Task: estimate the r2SCAN+rVV10 result for RbCdBr3 (space group P63/mmc).
Answer: net moment per formula unit 0.00 μB

Q: What does r2SCAN+SOC give for CrIr₆Ta (space group P4/mmm, tetragonal) (remark: another spin order may be lower)?
A: The net magnetic moment is 1.66 μB per formula unit.

Task: estimate the DFT (r2SCAN) result for Gd3CuAg2O6 (space group C2/m) (remark: another spin order may be lower).
Answer: net magnetic moment per formula unit 21.0 μB

Q: What does r2SCAN+rVV10 give for AlCa₂Zn₆ (space group R3̄m, rhombohedral)?
A: The magnetic moment is 0.00 μB/formula unit.